DFT results

When amorphous Si oxynitride with 11% N is calculated with r²SCAN+rVV10 (remark: a learned potential made the glass; the cells have voids), the vibrational specific heat (harmonic, T = 100 K) is 0.244 J/g·K, the vibrational specific heat (harmonic, T = 150 K) is 0.395 J/g·K, the vibrational specific heat (harmonic, T = 200 K) is 0.524 J/g·K, the vibrational specific heat (harmonic, T = 250 K) is 0.634 J/g·K, the vibrational specific heat (harmonic, T = 300 K) is 0.727 J/g·K and the vibrational specific heat (harmonic, T = 400 K) is 0.870 J/g·K.

When non-crystalline La₀.₅₆Al₀.₄₄O₁.₅ is calculated with r²SCAN+rVV10 (remark: a learned potential made the glass), the vibrational specific heat (harmonic, T = 100 K) is 0.187 J/g·K, the vibrational specific heat (harmonic, T = 150 K) is 0.271 J/g·K, the vibrational specific heat (harmonic, T = 200 K) is 0.335 J/g·K, the vibrational specific heat (harmonic, T = 250 K) is 0.382 J/g·K, the vibrational specific heat (harmonic, T = 300 K) is 0.417 J/g·K and the vibrational specific heat (harmonic, T = 400 K) is 0.463 J/g·K.

We ran r²SCAN+rVV10 on amorphous Hf85Al15 oxide (remark: a learned potential made the glass) and found that its vibrational specific heat (harmonic, T = 100 K) is 0.118 J/g·K, its vibrational specific heat (harmonic, T = 150 K) is 0.177 J/g·K, its vibrational specific heat (harmonic, T = 200 K) is 0.225 J/g·K, its vibrational specific heat (harmonic, T = 250 K) is 0.262 J/g·K, its vibrational specific heat (harmonic, T = 300 K) is 0.290 J/g·K and its vibrational specific heat (harmonic, T = 400 K) is 0.325 J/g·K.

We ran r²SCAN+rVV10 on amorphous Si47N25H19C9 at 2.020 g/cm³ (remark: a learned potential made the glass) and found that its vibrational specific heat (harmonic, T = 500 K) is 1.05 J/g·K and its vibrational specific heat (harmonic, T = 600 K) is 1.12 J/g·K.

When non-crystalline Ga₀.₁₅Ge₀.₂Se₀.₆₅ is calculated with r²SCAN+rVV10 (remark: a learned potential made the glass), the vibrational specific heat (harmonic, T = 500 K) is 0.320 J/g·K and the vibrational specific heat (harmonic, T = 600 K) is 0.322 J/g·K.

We ran r²SCAN+rVV10 on non-crystalline SiOxNy (O:N = 81:19) (remark: a learned potential made the glass) and found that its vibrational specific heat (harmonic, T = 100 K) is 0.231 J/g·K, its vibrational specific heat (harmonic, T = 150 K) is 0.384 J/g·K, its vibrational specific heat (harmonic, T = 200 K) is 0.515 J/g·K, its vibrational specific heat (harmonic, T = 250 K) is 0.627 J/g·K, its vibrational specific heat (harmonic, T = 300 K) is 0.722 J/g·K and its vibrational specific heat (harmonic, T = 400 K) is 0.868 J/g·K.

We ran r²SCAN+rVV10 on non-crystalline Bi₀.₅Zr₀.₅O₁.₇₅ (remark: a learned potential made the glass; the cells have voids) and found that its vibrational specific heat (harmonic, T = 100 K) is 0.146 J/g·K, its vibrational specific heat (harmonic, T = 150 K) is 0.208 J/g·K, its vibrational specific heat (harmonic, T = 200 K) is 0.254 J/g·K, its vibrational specific heat (harmonic, T = 250 K) is 0.287 J/g·K, its vibrational specific heat (harmonic, T = 300 K) is 0.310 J/g·K and its vibrational specific heat (harmonic, T = 400 K) is 0.338 J/g·K.

We ran r²SCAN+rVV10 on non-crystalline Ta₀.₅Ba₀.₃Al₀.₂O₁.₈₅ (remark: a learned potential made the glass) and found that its vibrational specific heat (harmonic, T = 500 K) is 0.377 J/g·K and its vibrational specific heat (harmonic, T = 600 K) is 0.390 J/g·K.

We ran r²SCAN+rVV10 on non-crystalline Sn₀.₆₆W₀.₁₈Ge₀.₁₆O₂.₁₈ (remark: a learned potential made the glass) and found that its vibrational specific heat (harmonic, T = 500 K) is 0.440 J/g·K and its vibrational specific heat (harmonic, T = 600 K) is 0.457 J/g·K.

We ran r²SCAN on a-Mo₀.₆₇Si₀.₃₃ (remark: a learned potential made the glass; some cells are partly ordered) and found that its vibrational specific heat (harmonic, T = 500 K) is 0.325 J/g·K and its vibrational specific heat (harmonic, T = 600 K) is 0.329 J/g·K.

When non-crystalline SiAlOxNy (Si:Al = 74:26, O:N = 63:37) is calculated with r²SCAN+rVV10 (remark: a learned potential made the glass), the vibrational specific heat (harmonic, T = 500 K) is 0.975 J/g·K and the vibrational specific heat (harmonic, T = 600 K) is 1.04 J/g·K.

When non-crystalline Al₀.₄₅Si₀.₃Y₀.₂₅O₁.₆₅ is calculated with r²SCAN+rVV10 (remark: a learned potential made the glass), the vibrational specific heat (harmonic, T = 500 K) is 0.795 J/g·K and the vibrational specific heat (harmonic, T = 600 K) is 0.836 J/g·K.

We ran r²SCAN+rVV10 on non-crystalline Hf₀.₇₆Al₀.₁₂Zr₀.₁₂O₁.₉₄ (remark: a learned potential made the glass) and found that its vibrational specific heat (harmonic, T = 100 K) is 0.122 J/g·K, its vibrational specific heat (harmonic, T = 150 K) is 0.185 J/g·K, its vibrational specific heat (harmonic, T = 200 K) is 0.236 J/g·K, its vibrational specific heat (harmonic, T = 250 K) is 0.274 J/g·K, its vibrational specific heat (harmonic, T = 300 K) is 0.302 J/g·K and its vibrational specific heat (harmonic, T = 400 K) is 0.339 J/g·K.

When non-crystalline Hf₀.₃₂Te₀.₆₈O₂ is calculated with r²SCAN+rVV10 (remark: a learned potential made the glass), the vibrational specific heat (harmonic, T = 500 K) is 0.382 J/g·K and the vibrational specific heat (harmonic, T = 600 K) is 0.394 J/g·K.

When a-Co₀.₈₃P₀.₁₇ is calculated with r²SCAN (remark: a learned potential made the glass), the vibrational specific heat (harmonic, T = 100 K) is 0.236 J/g·K, the vibrational specific heat (harmonic, T = 150 K) is 0.325 J/g·K, the vibrational specific heat (harmonic, T = 200 K) is 0.373 J/g·K, the vibrational specific heat (harmonic, T = 250 K) is 0.400 J/g·K, the vibrational specific heat (harmonic, T = 300 K) is 0.417 J/g·K and the vibrational specific heat (harmonic, T = 400 K) is 0.435 J/g·K.

We ran r²SCAN+rVV10 on non-crystalline In₀.₆₄Ga₀.₂₃Hf₀.₁₃O₁.₅₆₅ (remark: a learned potential made the glass) and found that its vibrational specific heat (harmonic, T = 100 K) is 0.162 J/g·K, its vibrational specific heat (harmonic, T = 150 K) is 0.235 J/g·K, its vibrational specific heat (harmonic, T = 200 K) is 0.292 J/g·K, its vibrational specific heat (harmonic, T = 250 K) is 0.333 J/g·K, its vibrational specific heat (harmonic, T = 300 K) is 0.362 J/g·K and its vibrational specific heat (harmonic, T = 400 K) is 0.400 J/g·K.